* Y₂Rh₆Si (yttrium rhodium silicide) in Fm3̄m: DFT-r2SCAN energy above hull 2 meV/atom, cohesive energy 5.85 eV/atom, states at Fermi level 0.80 per eV per atom, unenhanced Sommerfeld coefficient 17.01 mJ/(mol K²), density 9.26 g/cm³
* Co2AgCu in P4mm: PBEsol+DMFT electronic heat capacity coefficient γ 88.72 mJ/(mol K²)